Q: What does HSE06 give for BaO6ReSc (P312)?
A: The calculated energy gap is 3.61 eV.

Q: What does HSE06 give for Ba2CaSb4Sn2 (C2/m)?
A: The calculated energy gap is 0.00 eV.

Q: What does r2SCAN+SOC give for SrAgAl6 (P4/mmm)?
A: The calculated energy gap is 0.00 eV.

Task: estimate the HSE06 result for MnTaTe4 (P2/m).
Answer: calculated energy gap 0.00 eV

Task: estimate the r2SCAN result for Ga4NiSm (Cmcm) (remark: 4f levels left out).
Answer: calculated energy gap 0.00 eV

Q: What does HSE06 give for K5CmMo4O16 (P2/m)?
A: The calculated energy gap is 5.01 eV.

Q: What does HSE06 give for Fe2O(SO4)2 (C2/m)?
A: The calculated energy gap is 3.90 eV.

Task: estimate the HSE12 result for dipotassium hexabromoosmate (C2/m).
Answer: calculated energy gap 1.81 eV

Task: estimate the r2SCAN result for Ge6Ho2Ni (Amm2) (remark: 4f levels left out).
Answer: calculated energy gap 0.00 eV

Task: estimate the HSE06 result for LiMgNaSiTe4 (Pc).
Answer: calculated energy gap 2.62 eV

Q: What does HSE12s give for Sb4SiTe7 (P-3m1) (-1.2% (0001) biaxial strain)?
A: The calculated energy gap is 0.43 eV.

Task: estimate the HSE06 result for CInLaN2O2 (P3m1) (same cell size and shape as LaYCN2O2).
Answer: calculated energy gap 3.23 eV

Task: estimate the HSE06 result for AlAs2B (P-4m2) (+1% (001) biaxial strain).
Answer: calculated energy gap 1.42 eV

Task: estimate the HSE06 result for chalcopyrite-type CuN2P.
Answer: calculated energy gap 3.27 eV

Q: What does PBEsol+DMFT give for InMnNb6 (Pm-3)?
A: The calculated energy gap is 0.00 eV.

Q: What does HSE06 give for a random alloy of CuAlTe0.75S1.25 (I-42d)?
A: The calculated energy gap is 2.21 eV.

Q: What does HSE06+D3(BJ) give for C16H12N8O2 (P-1)?
A: The calculated energy gap is 2.98 eV.

Task: estimate the HSE06 result for CaCoMnP2 (I-4m2).
Answer: calculated energy gap 0.00 eV

Task: estimate the HSE06 result for C2H8Br2Si2 (Pbca).
Answer: calculated energy gap 5.97 eV

Task: estimate the PBEsol result for ordered SnSe0.75Te0.25 (R-3m) (-0.75% (0001) biaxial strain).
Answer: calculated energy gap 0.00 eV

Q: What does r2SCAN give for Al7Mn5Sc (Imm2)?
A: The calculated energy gap is 0.00 eV.

Task: estimate the r2SCAN result for Ge3Mo2 (P-4c2).
Answer: calculated energy gap 0.00 eV

Task: estimate the r2SCAN result for Mg30Zn8ZrO40 (P3).
Answer: calculated energy gap 2.89 eV

Task: estimate the HSE06 result for Al7P6Sb (Cm).
Answer: calculated energy gap 1.21 eV